Simulation summary

Ru3Zn (Pmma) | DFT (LDA) | magnetic moment per formula unit: 0.00 μB
VCu8 (I4/mmm, No. 139) | HISS (remark: not the ground state) | total magnetic moment: 3.04 μB per formula unit
Sc4Se5 (I4/m, No. 87) | r2SCAN+rVV10 | total spin moment: 0.00 μB per formula unit
RuCoB (Fmmm, No. 69) | DFT (LDA) (remark: another spin order may be lower) | total spin moment: 1.28 μB per formula unit
RuO2 (Pa-3, No. 205) | BEEF-vdW | magnetic moment: 0.00 μB/formula unit
Fe3Ni2 (P4/mmm) | DFT-r2SCAN | magnetic moment per formula unit: 9.8 μB
Gd2LuYSi2O10 (P-1, No. 2) | DFT-r2SCAN (remark: the magnetic order is undecided) | total spin moment: 0.00 μB/formula unit
SrFe2ZrO6 (R32) | HSEsol | total magnetization per formula unit: 0.00 μB
Cr2Ir2C (R-3m, No. 166) | DFT-r2SCAN | net magnetic moment: 0.00 μB per formula unit
NOClF2 (P21/m) | r2SCAN+D4 | magnetic moment: 0.00 μB per formula unit
Nb3Be2B2 (Immm) | DFT-r2SCAN | total spin moment: 0.00 μB/formula unit
ZnGaSbTe (Pmn21) | r2SCAN+rVV10 | magnetic moment: 0.00 μB per formula unit
Mn2VO(PO4)2 (I4cm, No. 108) | r2SCAN+U+rVV10 | net magnetic moment: 0.00 μB/formula unit
ThPd4Pt8 (I4/mmm) | DFT-r2SCAN | magnetic moment: 0.00 μB/formula unit
3R-MoS2 (R3m, No. 160) | r2SCAN+rVV10 | total spin moment per formula unit: 0.00 μB
Ba3PtV4(PO4)8 (P1, No. 1) | r2SCAN+U (remark: the magnetic order is undecided) | total spin moment per formula unit: 2.00 μB
Ba5AcZn2Ta4O18 (P2/m, No. 10) | DFT-r2SCAN | magnetic moment: 0.00 μB per formula unit
LiSrCuCl3F3 (P1, No. 1) | DFT-r2SCAN (remark: not the ground state) | total spin moment per formula unit: 2.00 μB
columbite-type NiNb2O6 | r2SCAN+D3 | total magnetic moment per formula unit: 2.00 μB
Pb7Ti3O20 (Cmmm, No. 65) | DFT-r2SCAN | total magnetic moment: 0.00 μB/formula unit
NiHf2N2 (I4/mmm, No. 139) | DFT-r2SCAN | total spin moment: 0.00 μB per formula unit
NaSbO2 (Ccc2, No. 37) | DFT-r2SCAN | total spin moment: 0.00 μB/formula unit
YAgMgS3 (P3m1) | DFT-PBEsol | magnetic moment per formula unit: 0.00 μB
Fe2SeS (P4mm, No. 99) | r2SCAN+rVV10 | magnetic moment: 0.00 μB/formula unit
YV2Ga4 (I4/mmm, No. 139) | DFT-r2SCAN | total magnetic moment per formula unit: 0.00 μB
LuFe2O4 (R-3m, No. 166) | B3LYP (remark: in its own antiferromagnetic order) | magnetic moment per formula unit: 0.00 μB
SrNi2F6 (C2/m, No. 12) | DD-RSH-CAM (remark: another spin order may be lower) | total magnetization per formula unit: 4.00 μB
K2NiH4 (I4/mmm) | DFT-r2SCAN | total magnetic moment: 0.00 μB per formula unit
Ag7Hg4AlSn3TcTe8Se8 (P1) | r2SCAN+rVV10 | magnetic moment per formula unit: 1.00 μB
BaLa2O4 (Cmcm, No. 63) | DFT-r2SCAN | net moment per formula unit: 0.00 μB
Rb3ScF6 (R-3, No. 148) | DFT-r2SCAN | total magnetic moment: 0.00 μB/formula unit
Na3Fe2S4 (Pnma, No. 62) | DFT-r2SCAN | net moment per formula unit: 0.00 μB